Crystal, Space group, Method, Remark, Total magnetic moment per formula unit [μB]
orthorhombic sulfur tetrafluoride, No. 19, r2SCAN+rVV10, -, 0.00
Rb2HfTe3, Cmc21, GGA-PBE, -, 0.00
monoclinic Nb₂MnIr₃, No. 10, GGA-PBEsol, doubtful: it relaxed to a cell whose proportions differ from the given one's by over 8%; another spin order may be lower, 0.87
orthorhombic Ag₂CdSiSeS₃, No. 31, HSE06+D3, -, 0.00
cubic C₄H₁₂Br₄FeP, No. 216, HISS, other calculations of this phase find no net moment, 5.00
rhombohedral Ti₆TlB₁₁, No. 166, GGA-PBEsol, -, 0.00
monoclinic RhPd₂Pt₆, No. 12, r²SCAN, -, 4.43
HfTi2TaC3N, R3m, r²SCAN, -, 0.00
tetragonal BaNiF₅, No. 123, r2SCAN+U, -, 0.00
hexagonal Na₆WN₄, No. 186, r2SCANh, -, 0.00
PbMnO(BO3), Pnma, r²SCAN, -, 4.00
monoclinic CaIn₄, No. 12, r2SCAN+rVV10, -, 0.00
tetragonal Mg₂HgZnSe₄, No. 121, r2SCAN+rVV10, -, 0.00
Zr2CuSb3, P21/m, r2SCAN+rVV10, -, 0.00
monoclinic Mn₄NF₅, No. 5, r2SCAN+U, -, 0.00
monoclinic K₂BaPtSe₅, No. 11, r2SCAN+rVV10, -, 0.00